Calculated properties

- manganese(I) bromide in R-3m, transition: Néel: PBE force theorem, mean field T_N (MFA, magnetic force theorem) 702 K
- CsMnCl4 in P4/mbm, transition: Néel: PBE force theorem, mean field T_N (MFA, magnetic force theorem) 310 K
- CsCr3S3 in P63/m, transition: Néel: PBE force theorem, mean field T_N (MFA, magnetic force theorem) 868 K